Formula  Space group  Functional  Result
monoclinic SnPd4Y  C2/m, #12  DFT-r2SCAN  cell volume (Z = 2) 212.2 Å³; volume per atom 17.68 Å³
BiAlO3  P63/mmc  DFT-PBEsol  volume of the conventional unit cell 128.2 Å³; number of formula units Z 2
monoclinic NaHSe  P21/m, #11  PET-OMat-S (machine-learned potential)  unit cell volume (6 atoms) 119.7 Å³
cubic InSbO4  F-43m, #216  DFT-HSE06  volume of the conventional unit cell (Z = 4) 696.6 Å³
monoclinic Hg2Ge2As3P  C2, #5  r²SCAN+rVV10  unit cell volume 388.3 Å³; number of formula units Z 2; volume per atom 24.27 Å³
YPd2Mg3  P6/mmm  MACE-MPA-0 (machine-learned potential)  volume of the unit cell 122.2 Å³; number of formula units Z 1
Ba8Y4CuW3O24  I4/mmm  r²SCAN+U  unit cell volume (Z = 2) 1198 Å³
tetragonal CuNiAsO  P4/nmm, #129  DFT-r2SCAN  volume of the unit cell (Z = 2) 122.4 Å³
rhombohedral RuW  R-3m, #166  DFT-PBEsol  unit cell volume (hexagonal axes) 87.62 Å³; number of formula units Z 3
orthorhombic Y3Ge5Br  Pmmn, #59  r²SCAN+rVV10  unit cell volume (Z = 2) 393.7 Å³
orthorhombic RuTi2Sr2N5  Immm, #71  DFT-r2SCAN  volume of the unit cell (20 atoms) 274.0 Å³
tetragonal NbTaCs2O6  P4/mmm, #123  SevenNet-l3i5 (machine-learned potential)  cell volume 143.7 Å³; number of atoms in the cell 10; volume per atom 14.37 Å³
cristobalite-type BPO4  I-4, #82  DFT-PBEsol  volume of the conventional unit cell 127.4 Å³; number of formula units Z 2; volume per atom 10.61 Å³
trigonal Ga2Mg2Te2Se3  P-3m1, #164  DFT (LDA)  volume of the conventional unit cell 225.1 Å³; number of formula units Z 1; volume per atom 25.01 Å³
InScPt2Ga2  P-3m1  r²SCAN-L  unit-cell volume (Z = 1) 105.7 Å³
tetragonal CuAuZr  I4mm, #107  MS-B86bl  unit cell volume 101.7 Å³; number of formula units Z 2
orthorhombic PbSnGe4  Imm2, #44  DFT-r2SCAN  cell volume 330.3 Å³; number of formula units Z 2; volume per atom 27.52 Å³
orthorhombic Zn6S5Se  C222, #21  DFT-r2SCAN  unit cell volume (Z = 2) 481.5 Å³
orthorhombic TiGdO3  Pnma, #62  DFT-r2SCAN  volume of the conventional unit cell (20 atoms) 234.8 Å³; volume per atom 11.74 Å³
rhombohedral BiAgSr  R-3m, #166  DFT-PBEsol  cell volume V (hexagonal axes, Z = 6) 524.4 Å³
Hf3WSi2C6  P3m1  MACE-MPA-0 (machine-learned potential)  volume of the conventional unit cell (12 atoms) 163.1 Å³; volume per atom 13.59 Å³
cubic PtLaSb  F-43m, #216  DFT-PBEsol  unit cell volume (Z = 4) 309.3 Å³
monoclinic Sn19In2Sr19O40  C2, #5  HSE06+D3  unit cell volume 3146 Å³; number of atoms in the cell 160; volume per atom 19.66 Å³
cubic Sn2Y  Fd-3m, #227  MACE-MPA-0 (machine-learned potential)  unit cell volume 664.2 Å³; number of formula units Z 8; volume per atom 27.67 Å³